Within HSE06, CB electrons in LiHoO2 (No. 14) is found to have a peak thermoelectric power factor per relaxation time at room temperature of 2.8 ×10¹⁰ W/(m K² s), a peak thermoelectric power factor per relaxation time at 600 K of 7.8 ×10¹⁰ W/(m K² s) and a peak thermoelectric power factor per relaxation time at 900 K of 14 ×10¹⁰ W/(m K² s). Within r2SCAN+SOC, holes in Ba2Sc2O5 (Pbam) (remark: The holes are so heavy that they may hop rather than move in bands, which the calculation assumes) is found to have a peak thermoelectric power factor per relaxation time at room temperature of 11 ×10¹⁰ W/(m K² s), a peak thermoelectric power factor per relaxation time at 600 K of 18 ×10¹⁰ W/(m K² s) and a peak thermoelectric power factor per relaxation time at 900 K of 21 ×10¹⁰ W/(m K² s). Within r2SCAN+SOC, holes in BiSiSe3 (No. 148) (remark: The undoped crystal's own electrons and holes change the coefficient by 10 μV/K or more up to 10¹⁸ per cm³ at 600 K and up to 10¹⁹ at 900 K, and the second set's often at heavier doping and lower temperature too. Those values hang on the gap, and on giving electrons and holes the same relaxation time. r2SCAN usually makes a gap too narrow. HSE06 gives these bands a gap of 0.72 eV) is found to have a peak thermoelectric power factor per relaxation time at room temperature of 3.3 ×10¹⁰ W/(m K² s), a peak thermoelectric power factor per relaxation time at 600 K of 12 ×10¹⁰ W/(m K² s) and a peak thermoelectric power factor per relaxation time at 900 K of 23 ×10¹⁰ W/(m K² s). Holes in Ca3SeO6 (R-3) was studied in HSE06+SOC, where its peak thermoelectric power factor per relaxation time at room temperature equals 16 ×10¹⁰ W/(m K² s), its peak thermoelectric power factor per relaxation time at 600 K equals 23 ×10¹⁰ W/(m K² s) and its peak thermoelectric power factor per relaxation time at 900 K equals 23 ×10¹⁰ W/(m K² s). Electrons in SrCuScS3 (Cmcm) was studied in HSE06+SOC, where its peak thermoelectric power factor per relaxation time at room temperature equals 3.9 ×10¹⁰ W/(m K² s), its peak thermoelectric power factor per relaxation time at 600 K equals 11 ×10¹⁰ W/(m K² s) and its peak thermoelectric power factor per relaxation time at 900 K equals 21 ×10¹⁰ W/(m K² s). Holes in Sr6CaZr(BO3)6 (No. 148) was studied in r2SCAN+SOC (remark: The holes are so heavy that they may hop rather than move in bands, which the calculation assumes), where its peak thermoelectric power factor per relaxation time at room temperature equals 7.6 ×10¹⁰ W/(m K² s), its peak thermoelectric power factor per relaxation time at 600 K equals 7.8 ×10¹⁰ W/(m K² s) and its peak thermoelectric power factor per relaxation time at 900 K equals 7.7 ×10¹⁰ W/(m K² s). CB electrons in palladium(II) nitrate (No. 14) was studied in HSE06+SOC (remark: The electrons are so heavy that they may hop rather than move in bands, which the calculation assumes), where its peak thermoelectric power factor per relaxation time at room temperature equals 8.7 ×10¹⁰ W/(m K² s), its peak thermoelectric power factor per relaxation time at 600 K equals 8.4 ×10¹⁰ W/(m K² s) and its peak thermoelectric power factor per relaxation time at 900 K equals 7.1 ×10¹⁰ W/(m K² s).